Computed values

AgCuZnSiS₄ in I-4, #82
functional: HSE06 hybrid DFT
volume of the unit cell: 314.3 Å³
number of atoms in the cell: 16